Calculated properties

formula & symmetry & case & expt. & theory & remark & formation energy from the elements [eV/atom] \\
\hline
rock-salt BaO & - & - & formation enthalpy = -548 kJ/mol (298.15 K) & HSE06+D3 & - & -2.75 \\
CuGaW2O8 & C2/c & - & - & DFT (r2SCAN) & - & -2.03 \\
ScZr2Mg & #119 & - & - & hybrid DFT (HSE06) & - & 0.10 \\
Rb2Cu2STe & #38 & - & - & DFT-LDA & - & -0.63 \\
MgCd2ZnO4 & #74 & - & - & hybrid DFT (HSE06) & - & -1.52 \\
CaY8Mn7O24 & #2 & - & - & r2SCAN+U & - & -3.08 \\
SrCaPb2TeSe3 & #6 & - & - & DFT (PBEsol) & - & -1.19 \\
Ba4Zn6AlTlSn8 & #121 & - & - & r2SCAN+SOC & doubtful: it includes the strain energy of another functional's geometry & -0.44 \\
Mn2VS4 & #12 & - & - & SevenNet-0 (machine-learned potential) & - & -0.68 \\
Zn0.511Mg0.489Se & #216 & disordered solid solution & - & r2SCAN+rVV10 & - & -1.12 \\
Pd2RhS2 & #72 & - & - & DFT (r2SCAN) & - & -0.31 \\
PdPt2Al2 & #127 & - & - & DFT (r2SCAN) & - & -0.92 \\